tetragonal samarium arsenate (SmAsO<sub>4</sub>) (I4<sub>1</sub>/amd)
functional: r2SCAN (on a learned potential's structures, which DFT didn't relax again where its forces were small, with any size correction from that potential's own relaxations)
migration barrier for interstitial Cu along the easiest path: 0.032 eV